Computed values

Q: What does GGA-PBEsol give for Hf5Ge3 (space group P6_3/mcm)?
A: The enthalpy of formation is -0.75 eV/atom.

Task: estimate the r²SCAN result for Li2HfBr2I4 (space group C2/m).
Answer: enthalpy of formation -1.45 eV/atom